DFT results

With r²SCAN, we obtain for monoclinic InAgBa₄ (C2/c) a plasma frequency of 1.33 eV, a rms Fermi velocity of 1.92 ×10⁵ m/s, a resistivity times mean free path of 58.3 ×10⁻¹⁶ Ω m², a lowest plasma frequency of 1.21 eV, a highest plasma frequency of 1.53 eV and a resistivity times mean free path along best axis of 47.4 ×10⁻¹⁶ Ω m².
With r2SCAN+rVV10, we obtain for tetragonal BiIn₂Ca (I4̄m2) a plasma frequency of 4.62 eV, a rms Fermi velocity of 7.60 ×10⁵ m/s, a resistivity times mean free path of 18.4 ×10⁻¹⁶ Ω m², a lowest plasma frequency of 4.29 eV, a highest plasma frequency of 5.21 eV and a resistivity times mean free path along best axis of 15.4 ×10⁻¹⁶ Ω m².